compound & space group & system & method & result \\
\hline
Mg1 Mn1 Ta2 & P4/mmm & - & r2SCAN & mass per unit volume 10.41 g/cm^3; energy relative to competing phases 79 meV per atom; crystal binding energy relative to isolated atoms 5.20 eV atom⁻¹; total density of states (TDOS) at E$_F$ 0.49 per eV per atom \\
Co2 Ge1 P1 Sr1 (100) & I4mm & d$_{slab}$ = 5.7 Å & PBEsol & density of states N(E) averaged over approximately E$_F$ ± 0.2 eV 0.786 states/eV per atom \\